First-principles data

| Formula | Symmetry | Functional | S<sub>11</sub> + S<sub>12</sub> at 0 K [1/TPa] | Compliance coefficient S13 (0 K) [1/TPa] | Compliance coefficient S33 (0 K) [1/TPa] |
|---|---|---|---|---|---|
| wurtzite MgSe | - | r2SCAN+rVV10 | 12.0 | -5.59 | 18.4 |
| WC-type NbN | P-6m2 | r²SCAN | 1.32 | -0.22 | 1.33 |